- Hf₃TaSiC (Aem2, no. 39): GGA-PBEsol unit cell volume (Z = 4) 375.7 Å³
- YbCd₆ (I23, no. 197): r2SCAN+rVV10 unit cell volume 3706 Å³, number of formula units Z 24
- Li2Nb4O11 (C2/m): PBE+D3(BJ) unit cell volume (Z = 2) 452.4 Å³
- RhCo₂Ag (P3m1, no. 156): PW91 unit cell volume 54.28 Å³, number of atoms in the cell 4
- LiAlS₂ (R3̄m, no. 166): optB88-vdW unit cell volume (hexagonal axes, 12 atoms) 192.5 Å³
- HgCd₂Se₃ (Cc, no. 9): PET-OMat-S (machine-learned potential) unit cell volume 725.1 Å³, number of atoms in the cell 24
- Sn₁₄GeC (F4̄3m, no. 216): GFN1-xTB (tight binding) unit cell volume (Z = 4) 1903 Å³
- CdPbS₂ (P4/mmm, no. 123): GGA-PBEsol unit cell volume 90.56 Å³, number of formula units Z 1, volume per atom 22.64 Å³
- Pb₂ZrTiO₆ (P4mm, no. 99): GGA-PBEsol unit cell volume (10 atoms) 135.0 Å³
- B2 RuAl (Pm-3m): GGA-PBEsol unit cell volume (Z = 1) 26.34 Å³
- LaAu (Cmcm, no. 63): r²SCAN unit cell volume 221.4 Å³, number of atoms in the cell 8
- W₃MoSe₆Te₂ (Pmm2, no. 25): rev-vdW-DF2 unit cell volume 262.3 Å³, number of atoms in the cell 12